Computed values

crystal	space group	system	functional	result
MgNiF6	No. 148	-	r2SCAN+U	single-crystal elastic constant C15 -9.8 GPa
Ba4AsCl5	Immm	-	HSE06	computed direct band gap 2.24 eV; computed electronic band gap E_g with SOC included 2.23 eV
Y6Ni2Ir	No. 71	-	r2SCAN	DOS at E_F 0.75 per eV per atom
Fe8SbAs2P	No. 44	-	rev-vdW-DF2	density of states within about 0.4 eV of the Fermi energy 0.994 states/eV per atom; spin polarisation near the Fermi level -47.68 %; largest single-site spin moment (m_max) 2.367 μ_B
PtSSe	No. 156	(0001) plane strained biaxially by +1.5%	r2SCAN+rVV10	a 3.694 Å; lattice constant c 20.26 Å; density 8.492 g cm⁻³; average nearest-neighbor distance ⟨d_NN⟩ 2.461 Å; minimum distance from Pt to its nearest neighbors 2.424 Å; longest Pt–neighbour distance in the first coordination sphere 2.509 Å
YCu2ZnGa	No. 44	-	r2SCAN	Im ε_inter at ħω = 0.5 eV 60; Im ε_inter at ħω = 0.75 eV 40; Im ε_inter at ħω = 1 eV 31; Im ε_inter at ħω = 1.25 eV 24; Im ε_inter at ħω = 1.5 eV 15; Im ε_inter at ħω = 2 eV 6.9
La5PSb4	I4/mmm	neutral Sb interstitial, 30-atom cell	LDA	density of states within about 0.4 eV of the Fermi energy 0.307 states/eV per atom
monoclinic Y2O3	-	-	MS1	average electron effective mass 1.10 m0